Q: What does PBEsol+DMFT give for the hafnium zirconium rhodium antimonide Hf₃Zr₃RhSb₂ in No. 189?
A: The electronic heat capacity coefficient γ is 15.345 mJ/(mol K²).

Q: What does PBEsol+DMFT give for Co3Pd in P63/mmc?
A: The electronic heat capacity coefficient γ is 110.84 mJ/(mol K²).